First-principles data

SiSe (space group Cmc21, #36) was studied in r2SCAN+rVV10, where its free path beyond which half of the heat is carried at 300 K by the Boltzmann equation in r2SCAN equals 27.2 nm and its share of the heat-carrying phonons' scattering that is by four-phonon collisions at 300 K by the Boltzmann equation in r2SCAN equals 15.2 %.
V2CrMnSi (space group Cm, #8) was studied in r²SCAN, where its free path beyond which half of the heat is carried at 300 K by the Boltzmann equation in r2SCAN equals 41.3 nm and its share of the heat-carrying phonons' scattering that is by four-phonon collisions at 300 K by the Boltzmann equation in r2SCAN equals 7.0 %.